Calculated properties

| formula | symmetry | system | functional | remark | result | measured |
|---|---|---|---|---|---|---|
| Cu1 Mg1 Zr4 | No. 123 | - | DFT-HSE06 | - | electronic DOS in a window of about ±0.2 eV centered on the Fermi energy 0.569 states/eV per atom | - |
| Fe1 Hf2 Ir3 | No. 65 | +1.5% uniaxial strain along [001], other dimensions held | DFT-r2SCAN | - | electronic DOS in a window of about ±0.2 eV centered on the Fermi energy 0.531 states/eV per atom; spin polarization near E_F -29.79 %; maximum local spin moment 2.676 μB | - |
| Ba1 Pb2 Zn1 | No. 139 | +1.5% uniaxial strain along [110], other dimensions held | DFT-r2SCAN | - | electronic DOS in a window of about ±0.2 eV centered on the Fermi energy 0.478 states/eV per atom; ΔE vs. the undeformed cell 0.876 meV per atom; longitudinal stress in uniaxial tension (+) or compression (−) 0.857 GPa | - |
| As1 C2 Hf4 Mg1 | No. 187 | -0.8% uniaxial strain along [0001] | DFT-PBEsol | - | electronic DOS in a window of about ±0.2 eV centered on the Fermi energy 0.621 states/eV per atom; ΔE vs. the undeformed cell 0.657 meV per atom; longitudinal stress in uniaxial tension (+) or compression (−) -1.437 GPa | - |
| AuGaSSe | R3m | - | r2SCAN+D4 | - | electronic DOS in a window of about ±0.2 eV centered on the Fermi energy 0.444 states/eV per atom | - |
| SnTaS3Se | P3m1 | - | r2SCAN+SOC | - | electronic DOS in a window of about ±0.2 eV centered on the Fermi energy 0.348 states/eV per atom | - |
| Co3 Ni4 | No. 146 | - | WC | - | electronic DOS in a window of about ±0.2 eV centered on the Fermi energy 1.117 states/eV per atom; spin polarization near E_F -71.78 %; maximum local spin moment 1.642 μB | - |
| Ca1 P1 Ru1 (100) surface | No. 129 | 12.1 Å film | DFT-HSE06 | - | electronic DOS in a window of about ±0.2 eV centered on the Fermi energy 0.423 states/eV per atom | - |
| In1 N1 Ti2 | No. 160 | - | DFT (LDA) | - | electronic DOS in a window of about ±0.2 eV centered on the Fermi energy 0.587 states/eV per atom; mean magnitude of the group velocity on the Fermi surface 2.555 10⁵ m/s | - |
| Au1 Cu2 Ga1 Hf4 | No. 166 | - | vdW-DF | - | electronic DOS in a window of about ±0.2 eV centered on the Fermi energy 0.939 states/eV per atom | - |
| Cu2 Pb1 S2 Te1 | No. 44 | - | DFT-HSE06 | - | electronic DOS in a window of about ±0.2 eV centered on the Fermi energy 0.573 states/eV per atom | - |
| Mo2 S2 Se4 Ti1 | No. 164 | - | rev-vdW-DF2 | - | electronic DOS in a window of about ±0.2 eV centered on the Fermi energy 0.368 states/eV per atom | - |
| NiCuAl2 | P-6m2 | - | SOGGA11 | - | electronic DOS in a window of about ±0.2 eV centered on the Fermi energy 0.408 states/eV per atom; mean magnitude of the group velocity on the Fermi surface 5.667 10⁵ m/s; ħω_p (directional average) 5.862 eV; Drude plasma frequency for light polarized in the basal plane 5.287 eV; Drude ħω_p (c-axis component) 6.870 eV; ρ × λ (directional average) 10.51 10⁻¹⁶ Ω m² | - |
| hexagonal Mn3Ge | P63/mmc | +2.4% biaxial strain in the (11-20) plane | r2SCAN+rVV10 | - | electronic DOS in a window of about ±0.2 eV centered on the Fermi energy 0.773 states/eV per atom; spin polarization near E_F -40.39 %; maximum local spin moment 3.711 μB | unstrained Mn3Ge (hexagonal, P63/mmc): ordered moment 2 μB (for Mn, neutron diffraction) |
| fluorite-type PtIn2 | - | +2.4% biaxial strain in the (111) plane | DFT (LDA) | - | electronic DOS in a window of about ±0.2 eV centered on the Fermi energy 0.378 states/eV per atom; mean magnitude of the group velocity on the Fermi surface 11.32 10⁵ m/s; mean in-plane stress (negative in compression) 3.515 GPa | - |
| Fe1 Nb2 V3 | No. 166 | -1.5% biaxial strain in the (0001) plane | DFT-PBEsol | - | electronic DOS in a window of about ±0.2 eV centered on the Fermi energy 0.959 states/eV per atom; ΔE vs. the undeformed cell 5.799 meV per atom; mean in-plane stress (negative in compression) -4.228 GPa | - |
| Si3 Sn5 | No. 115 | +3.38% shear strain between [110] and [001] | DFT (LDA) | - | electronic DOS in a window of about ±0.2 eV centered on the Fermi energy 0.114 states/eV per atom | - |
| Hg1 Mn1 Se2 | No. 160 | - | optB88-vdW | not the ground state | electronic DOS in a window of about ±0.2 eV centered on the Fermi energy 0.065 states/eV per atom; spin polarization near E_F 41.38 %; maximum local spin moment 4.328 μB | - |
| Cd1 Ga1 Sn2 | No. 123 | - | r2SCAN+D3(BJ) | doubtful | electronic DOS in a window of about ±0.2 eV centered on the Fermi energy 0.437 states/eV per atom; mean magnitude of the group velocity on the Fermi surface 11.36 10⁵ m/s | - |
| In1 La2 | No. 139 | - | DFT-HSE06 | - | electronic DOS in a window of about ±0.2 eV centered on the Fermi energy 0.856 states/eV per atom; mean magnitude of the group velocity on the Fermi surface 4.266 10⁵ m/s | - |
| La2 Ti1 Y1 | No. 47 | on the lattice of La2YSc | rev-vdW-DF2 | - | electronic DOS in a window of about ±0.2 eV centered on the Fermi energy 1.543 states/eV per atom | - |
| B4 Sc1 V1 | No. 191 | - | DFT-r2SCAN | - | electronic DOS in a window of about ±0.2 eV centered on the Fermi energy 0.197 states/eV per atom; VRH shear modulus G 245.4 GPa; polycrystalline Young's modulus (Hill) 548.7 GPa; C11 623.4 GPa; C12 59.80 GPa; C13 91.69 GPa | - |
| Al4 Ti2 Y1 | No. 139 | - | DFT-PBEsol | - | electronic DOS in a window of about ±0.2 eV centered on the Fermi energy 1.029 states/eV per atom; VRH shear modulus G 64.68 GPa; polycrystalline Young's modulus (Hill) 159.7 GPa; C11 171.6 GPa; C12 79.92 GPa; C13 63.30 GPa | - |
| Ga1 Mg2 Zr1 | No. 139 | - | r2SCAN+D3(BJ)-ATM | - | electronic DOS in a window of about ±0.2 eV centered on the Fermi energy 0.872 states/eV per atom; mean magnitude of the group velocity on the Fermi surface 3.673 10⁵ m/s | - |